Simulation summary

When Pd2CuBe (space group P4/mmm) is calculated with isotropic Eliashberg theory in r2SCAN, the Tc (iso. Eliashberg, r2SCAN, incl. any SOC correction) is 0.0 K.

When Hg1 La2 Sr2 Tl2 Zn1 (space group P-4m2) (spin-orbit: if heavy) is calculated with Eliashberg theory (on r2SCAN's linear response, with PBEsol's spin-orbit correction), the Tc (iso. Eliashberg, r2SCAN, incl. any SOC correction) is 0.0 K, the Tc (anisotropic Eliashberg, r2SCAN, any SOC correction included) is 0.0 K, the r2SCAN electron-phonon coupling constant λ including any spin-orbit correction is 0.31, the α²F-weighted log-average phonon energy from r2SCAN, including any correction for SOC is 7.2 meV, the r2SCAN electronic specific heat coefficient γ, including any spin-orbit correction is 8.54 mJ/(mol K²) and the λ⟨ω²⟩ is 23 meV².